When RhSn (P2_13) is calculated with r²SCAN, the cell volume V (8 atoms) is 136.9 Å³.